formula  symmetry  functional  result
Pd₃TeSSe₄  P3m1  rev-vdW-DF2  cell volume V 181.4 Å³; number of formula units Z 1
BTaO4  I41/amd  MACE-MPA-0 (machine-learned potential)  cell volume V 216.8 Å³; number of atoms in the cell 24; volume per atom 9.034 Å³
SnPtS₂  Pmn2₁  r2SCAN+rVV10  cell volume V (Z = 2) 153.8 Å³
GaK₃SiO₅  Pna2₁  r²SCAN  cell volume V (40 atoms) 637.2 Å³; volume per atom 15.93 Å³
Cu  Fm-3m  r²SCAN  cell volume V 45.64 Å³; number of atoms in the cell 4; volume per atom 11.41 Å³
Ta2FeZn  P4/mmm  PBEsol  cell volume V 58.86 Å³; number of formula units Z 1; volume per atom 14.72 Å³
InAuZr  F4̄3m  PBE  cell volume V 275.6 Å³; number of atoms in the cell 12
Re₃S₃ICl₂  P1̄  PBE  cell volume V (18 atoms) 555.1 Å³
B20 cobalt monosilicide  -  LAK  cell volume V (8 atoms) 85.93 Å³
hafnium titanate (HfTiO₄)  I4̄m2  PBEsol  cell volume V (12 atoms) 149.8 Å³
tetragonal AIS  -  HSE06+D3  cell volume V 379.7 Å³; number of formula units Z 4; volume per atom 23.73 Å³
Si₂GeSn  Fmm2  PET-OMat-S (machine-learned potential)  cell volume V 417.4 Å³; number of formula units Z 4
Gd₃Si₂B₂  Immm  r²SCAN  cell volume V (14 atoms) 249.9 Å³
Au3Cu2  P-3m1  PBEsol+D3(BJ)  cell volume V (5 atoms) 77.09 Å³
WV₄Pa₃YSi₃O₂₈  P1  r2SCAN+U  cell volume V 742.8 Å³; number of formula units Z 1
HfZnO₃  R3c  r2SCAN+D3(BJ)-ATM  cell volume V (hexagonal axes, 30 atoms) 344.3 Å³
GaZn₃Zr₂Hf₂  Fmmm  r²SCAN  cell volume V 579.2 Å³; number of atoms in the cell 32
Sr2PtNi3  R-3m  MACE-MPA-0 (machine-learned potential)  cell volume V (hexagonal axes) 323.7 Å³; number of atoms in the cell 18
Sn₄AuNi  P4/mmm  r²SCAN  cell volume V 136.4 Å³; number of atoms in the cell 6; volume per atom 22.74 Å³
CSi₃  P2/m  r²SCAN  cell volume V (8 atoms) 109.1 Å³
Sn₂HfO₄  P4₂/mbc  r2SCAN+rVV10  cell volume V 473.2 Å³; number of formula units Z 4
Be₂IrCo  Fm3̄m  r²SCAN  cell volume V 157.8 Å³; number of atoms in the cell 16
Ti3MoAl2  P-3m1  MS-B86bl  cell volume V (Z = 1) 96.49 Å³; volume per atom 16.08 Å³
TiMgN₂  Pmmn  LDA  cell volume V 92.60 Å³; number of formula units Z 2